Formula	Space group	Theory	Result
Al9Ga3N2	P-3m1, no. 164	r2SCAN	density of states within about 0.4 eV of the Fermi level 0.313 states/eV per atom
KGeSb	R-3m, no. 166	r2SCAN+rVV10	net magnetic moment 0.00 μB/atom